{"compound": "monoclinic AuRuF₆", "space_group": "C2/m", "method": "r²SCAN+rVV10", "Au 5d PDOS per atom integrated over occupied states": 9.7, "normalized first moment of the occupied Au 5d projected density of states about the VBM [eV]": -1.05, "Ru 4d PDOS per atom integrated over occupied states": 5.3, "normalized first moment of the occupied Ru 4d projected density of states about the VBM [eV]": -5.25, "F 2p PDOS per atom integrated over occupied states": 5.5, "normalized first moment of the occupied F 2p projected density of states about the VBM [eV]": -4.71}
{"compound": "rhombohedral ordered MgTe₀.₅S₀.₅", "space_group": "R3m", "method": "r²SCAN+rVV10", "Te 5s PDOS per atom integrated over occupied states": 1.8, "normalized first moment of the occupied Te 5s projected density of states about the VBM [eV]": -10.25, "Te 5p PDOS per atom integrated over occupied states": 5.4, "normalized first moment of the occupied Te 5p projected density of states about the VBM [eV]": -1.72, "S 3p PDOS per atom integrated over occupied states": 5.4, "normalized first moment of the occupied S 3p projected density of states about the VBM [eV]": -2.88}
{"compound": "orthorhombic HfRhGe₂", "space_group": "Pbam", "method": "DFT-r2SCAN", "Ge 4p PDOS per atom integrated over occupied states": 2.8, "occupied Ge 4p band center relative to the Fermi level [eV]": -4.05}
{"compound": "monoclinic Ba₆O₃NF₂", "space_group": "C2/m", "method": "DFT-r2SCAN", "Ba 5p PDOS per atom integrated over occupied states": 5.9, "occupied Ba 5p band center relative to the Fermi level [eV]": -14.20, "O 2p PDOS per atom integrated over occupied states": 5.3, "occupied O 2p band center relative to the Fermi level [eV]": -4.02, "N 2p PDOS per atom integrated over occupied states": 4.7, "occupied N 2p band center relative to the Fermi level [eV]": -1.94}
{"compound": "rhodochrosite (MnCO₃)", "method": "r²SCAN+U", "Mn 3d PDOS per atom integrated over occupied states": 5.2, "normalized first moment of the occupied Mn 3d projected density of states about the VBM [eV]": -2.08, "C 2p PDOS per atom integrated over occupied states": 1.4, "normalized first moment of the occupied C 2p projected density of states about the VBM [eV]": -7.19, "O 2p PDOS per atom integrated over occupied states": 4.9, "normalized first moment of the occupied O 2p projected density of states about the VBM [eV]": -4.39}
{"compound": "tetragonal CuAlOSe", "space_group": "P4/nmm", "method": "DFT-r2SCAN", "Se 4p PDOS per atom integrated over occupied states": 4.8, "occupied Se 4p band center relative to the Fermi level [eV]": -3.72}
{"compound": "orthorhombic BaPtGe₂", "space_group": "Cmcm", "method": "DFT-r2SCAN", "Ge 4p PDOS per atom integrated over occupied states": 3.0, "occupied Ge 4p band center relative to the Fermi level [eV]": -2.81}
{"compound": "orthorhombic VNi₅Ir₆", "space_group": "Immm", "method": "DFT-r2SCAN", "V 3d PDOS per atom integrated over occupied states": 3.9, "occupied V 3d band center relative to the Fermi level [eV]": -2.71, "Ni 3d PDOS per atom integrated over occupied states": 8.7, "occupied Ni 3d band center relative to the Fermi level [eV]": -2.19, "Ir 5d PDOS per atom integrated over occupied states": 8.0, "occupied Ir 5d band center relative to the Fermi level [eV]": -3.59}
{"compound": "trigonal BaMn(PO₄)₂", "space_group": "P3̄", "method": "r²SCAN+U", "O 2p PDOS per atom integrated over occupied states": 5.0, "normalized first moment of the occupied O 2p projected density of states about the VBM [eV]": -2.64}
{"compound": "tetragonal U₂Re₃Si₅", "space_group": "P4/mnc", "method": "DFT-r2SCAN", "Si 3p PDOS per atom integrated over occupied states": 2.6, "occupied Si 3p band center relative to the Fermi level [eV]": -4.13}
{"compound": "triclinic C₈H₁₆Ba₂O₁₄", "space_group": "P1̄", "method": "r²SCAN+rVV10", "Ba 5p PDOS per atom integrated over occupied states": 6.0, "normalized first moment of the occupied Ba 5p projected density of states about the VBM [eV]": -10.06, "H 1s PDOS per atom integrated over occupied states": 0.4, "normalized first moment of the occupied H 1s projected density of states about the VBM [eV]": -6.14, "C 2p PDOS per atom integrated over occupied states": 2.2, "normalized first moment of the occupied C 2p projected density of states about the VBM [eV]": -4.75}
{"compound": "tetragonal Ba₂Cu₃AgAs₄", "space_group": "P4̄m2", "method": "DFT-r2SCAN", "Ba 5p PDOS per atom integrated over occupied states": 6.0, "occupied Ba 5p band center relative to the Fermi level [eV]": -13.17, "Cu 3d PDOS per atom integrated over occupied states": 9.7, "occupied Cu 3d band center relative to the Fermi level [eV]": -2.84, "Ag 4d PDOS per atom integrated over occupied states": 9.8, "occupied Ag 4d band center relative to the Fermi level [eV]": -4.79}
{"compound": "Ba3Rh4Sn16", "space_group": "I4/mmm", "method": "DFT-r2SCAN", "Sn 5p PDOS per atom integrated over occupied states": 2.6, "occupied Sn 5p band center relative to the Fermi level [eV]": -3.08}
{"compound": "Sr2NiPd3As4", "space_group": "P-4m2", "method": "DFT-r2SCAN", "Ni 3d PDOS per atom integrated over occupied states": 8.9, "occupied Ni 3d band center relative to the Fermi level [eV]": -1.53, "Pd 4d PDOS per atom integrated over occupied states": 9.3, "occupied Pd 4d band center relative to the Fermi level [eV]": -3.54, "As 4s PDOS per atom integrated over occupied states": 1.7, "occupied As 4s band center relative to the Fermi level [eV]": -11.32}
{"compound": "RbAg2AuSe2", "space_group": "Pnnm", "method": "r²SCAN+rVV10", "Se 4p PDOS per atom integrated over occupied states": 4.9, "normalized first moment of the occupied Se 4p projected density of states about the VBM [eV]": -2.94}
{"compound": "orthorhombic La₂Ge₃", "space_group": "Immm", "method": "DFT-r2SCAN", "La 5d PDOS per atom integrated over occupied states": 2.1, "occupied La 5d band center relative to the Fermi level [eV]": -2.17, "La 4f PDOS per atom integrated over occupied states": 0.2, "occupied La 4f band center relative to the Fermi level [eV]": -1.49, "Ge 4s PDOS per atom integrated over occupied states": 1.4, "occupied Ge 4s band center relative to the Fermi level [eV]": -8.01}
{"compound": "TiMnRh4Zn2", "space_group": "P4/mmm", "method": "DFT-r2SCAN", "Zn 3d PDOS per atom integrated over occupied states": 10, "occupied Zn 3d band center relative to the Fermi level [eV]": -6.91}
{"compound": "rhombohedral Ti₃Pt₄", "space_group": "R3̄", "method": "DFT-r2SCAN", "Ti 3d PDOS per atom integrated over occupied states": 2.8, "occupied Ti 3d band center relative to the Fermi level [eV]": -2.71, "Pt 5d PDOS per atom integrated over occupied states": 8.9, "occupied Pt 5d band center relative to the Fermi level [eV]": -4.08}
{"compound": "monoclinic CuTeF₆", "space_group": "Cc", "method": "r²SCAN+U", "F 2p PDOS per atom integrated over occupied states": 5.6, "normalized first moment of the occupied F 2p projected density of states about the VBM [eV]": -3.45}
{"compound": "orthorhombic La₂Cu₃", "space_group": "Cmce", "method": "DFT-r2SCAN", "La 5d PDOS per atom integrated over occupied states": 2.5, "occupied La 5d band center relative to the Fermi level [eV]": -1.88, "La 4f PDOS per atom integrated over occupied states": 0.2, "occupied La 4f band center relative to the Fermi level [eV]": -1.71, "Cu 3d PDOS per atom integrated over occupied states": 9.7, "occupied Cu 3d band center relative to the Fermi level [eV]": -3.16}
{"compound": "Na2PmAcSe4", "space_group": "P2/m", "method": "r²SCAN+rVV10", "Pm 5d PDOS per atom integrated over occupied states": 1.8, "Ac 6d PDOS per atom integrated over occupied states": 1.9, "Ac 5f PDOS per atom integrated over occupied states": 0.5, "normalized first moment of the occupied Ac 5f projected density of states about the VBM [eV]": -2.02, "Se 4p PDOS per atom integrated over occupied states": 4.8, "normalized first moment of the occupied Se 4p projected density of states about the VBM [eV]": -1.29}
{"compound": "orthorhombic Tm₃Fe₂Ge₃", "space_group": "Cmcm", "method": "DFT-r2SCAN", "Ge 4p PDOS per atom integrated over occupied states": 3.2, "occupied Ge 4p band center relative to the Fermi level [eV]": -2.97}
{"compound": "orthorhombic Sc₆Cu₅Ge", "space_group": "Immm", "method": "DFT-r2SCAN", "Ge 4p PDOS per atom integrated over occupied states": 3.5, "occupied Ge 4p band center relative to the Fermi level [eV]": -2.83}
{"compound": "orthorhombic V₃Rh₂Pd₃", "space_group": "Immm", "method": "DFT-r2SCAN", "V 3d PDOS per atom integrated over occupied states": 3.8, "occupied V 3d band center relative to the Fermi level [eV]": -1.98, "Rh 4d PDOS per atom integrated over occupied states": 8.2, "occupied Rh 4d band center relative to the Fermi level [eV]": -3.12, "Pd 4d PDOS per atom integrated over occupied states": 9.2, "occupied Pd 4d band center relative to the Fermi level [eV]": -3.74}